- tetragonal Mg4PdCu3 in P4/mmm, tetragonal: DFT (r2SCAN) Pd 4d partial density of states at the Fermi level per eV per Pd atom 0.13, Cu 3d partial density of states at the Fermi level per eV per Cu atom 0.058